We ran DFT (r2SCAN) on ordered Ta0.5Nb0.5N (space group Pmm2, #25) and found that its electronic DOS in a window of about ±0.2 eV centered on the Fermi energy is 0.043 states/eV per atom.
We ran PET-OMat-S (machine-learned potential) on AuCu3-type In3Y (+1% biaxial strain in the (001) plane, other dimensions held) (remark: without LO-TO splitting) and found that its highest Γ-point phonon frequency is 148 1/cm.
When Pb2Pd2Ba (space group P4/nmm, #129) (wavelength: 532, thickness: 10) is calculated with PBEsol, for the best-conducting or the mean polarisation, the energy ħω_pl of the lowest plasma resonance (highest-conductivity or mean polarisation) is 10.52 eV.
We ran DFT-PBEsol on CoSn2 (space group I4/mcm, #140) and found that its resistivity ρ at 300 K is 13.4 uOhm cm.
When a sheet of NbGaS2Se2 (space group Pm, #6) (1 layer) is calculated with r2SCAN+D3(BJ), the cleavage energy E_cl is 0.34 J/m².
We ran DFT (r2SCAN) on a neutral Sb vacancy in CuPt-ordered Ga2AsSb (space group R3m) (52-atom cell) and found that its avg. 1NN radial relaxation around the defect (+ outward, − inward) is -0.333 Å and its largest displacement of a host atom is 0.632 Å.
We ran DFT (r2SCAN) on MnNaO4 (space group Imma, #74) and found that its volume per atom is 14.3 Å3/atom.
We ran r2SCAN+rVV10 on Ba4Hg2Te3 (space group P-3m1) and found that its spectral width of the hyperbolic region is 0.26 eV, its chroma C* is 4, its perceptual lightness L* is 58, its a* is -1, its colour coordinate b* is -4 and its minimum ħω_p over polarizations is 0.37 eV.